Simulation summary

Y6IrO12 in No. 148 | r²SCAN | cell volume V (hexagonal axes, Z = 3) 768.4 Å³ | volume per atom 13.48 Å³
NaHf2N3 in Fddd | r²SCAN | unit-cell volume 1150 Å³ | number of formula units Z 16 | volume per atom 11.98 Å³
Cs2PbSnBr5Cl in No. 38 | GGA-PBEsol | cell volume V (Z = 2) 773.3 Å³ | volume per atom 38.67 Å³
TaMoRu3Co3 in No. 99 | GGA-PBEsol | volume of the conventional unit cell (Z = 1) 102.1 Å³ | volume per atom 12.76 Å³
Ti2WSi3Ge3 in No. 5 | PET-OMAD-S (machine-learned potential) | volume of the conventional unit cell 258.8 Å³ | number of formula units Z 2 | volume per atom 14.38 Å³
HgMgZn2S2Se2 in No. 46 | MACE-MPA-0 (machine-learned potential) | unit cell volume (32 atoms) 781.5 Å³ | volume per atom 24.42 Å³
GaAl3InBAs6 in No. 8 | HSE | unit cell volume (24 atoms) 530.5 Å³
KNbCl6 in No. 216 | SevenNet-l3i5+D3(BJ) (machine-learned potential) | volume of the conventional unit cell (Z = 4) 954.9 Å³